| compound | symmetry | functional | occupation n_5d per Ta atom | centre of gravity of the occupied Ta 5d states with respect to the Fermi energy [eV] | occupation n_3d per Ni atom | centre of gravity of the occupied Ni 3d states with respect to the Fermi energy [eV] | occupation n_3p per P atom | centre of gravity of the occupied P 3p states with respect to the Fermi energy [eV] |
|---|---|---|---|---|---|---|---|---|
| Ta4NiP | I422 | r²SCAN | 4.1 | -2.56 | 8.7 | -2.85 | 3.6 | -5.67 |